* BaZnSi [I41md]: DFT (r2SCAN) energy of formation -0.38 eV per atom
* OsTaW2 [No. 131]: DFT (r2SCAN) density 19.19 g/cm³, cohesive energy 8.10 eV/atom, states at Fermi level 0.78 per eV per atom
* layered trirutile LiMoNbO6: DFT (r2SCAN) calculated band gap 2.45 eV
* InAlP2 [Cm]: HSEsol volume 22.4 Å³ per atom